First-principles data

With DFT-PBEsol, we obtain for rhombohedral MgMn₆Se₅Te₂ (R3m) (on the lattice of MgZn6Se5Te2) a calculated electronic band gap of 0.0 eV. Calculations on Li2AgP (Cmcm) with DFT-PBEsol yield a ρ of 3.925 g/cm³, an average nearest-neighbour interatomic distance of 2.490 Å, an a-axis lattice constant of 7.462 Å, a b of 6.475 Å, a cell length c of 5.348 Å and an average of the 15 shortest interatomic distances from the Li site of 3.020 Å. Calculations on monoclinic C₁₆H₁₃ClO₂ (P2₁) with r2SCAN+rVV10 shifted to the HSE06 gap yield a refractive index in the long-wavelength limit of 1.90, a high-frequency dielectric constant of 3.60, a real part of the complex refractive index at 589 nm of 2.02, a Δn (long-wavelength limit) of 0.497, a birefringence value (Δn) at λ = 589 nm of 0.661 and an Abbe value of 8.1. Calculations on As₂Te₃(201) grown on AlInAs₂(100) [zincblende (110)] with r2SCAN+rVV10 yield a work of separation W_sep of 0.320 J m⁻², a minimum interfacial distance of 2.61 Å and an interface dipole potential step ΔV of -0.391 eV. Calculations on GeTe (Cmc21) with DFT-HSE06 yield a calculated electronic band gap of 0.9 eV. In the lab, GeTe (amorphous) shows an optical gap of 0.7 eV (298 K, Tauc extrapolation, optical absorption). Calculations on monoclinic FrSrAsO₄ (P2₁/m) with DFT-r2SCAN yield a hull distance of 16 meV atom⁻¹, a ρ of 5.20 g/cm³ and a formation energy E_f calculated with spin–orbit coupling (SOC) of -2.223 eV per atom. Calculations on lithium replacing zinc (Li(Zn)) in tetragonal ordered Mg₀.₇₅Zn₀.₂₅O (P4/mmm) (in the growth that favours it most) with r2SCAN with HSE06 band edges (remark: further charges may be stable) yield an E_form at the VBM (q = -1) of 1.32 eV. Calculations on cubic TaCu₃Po₄ (P-43m) with r2SCAN+rVV10 yield a calculated electronic band gap of 1.0 eV.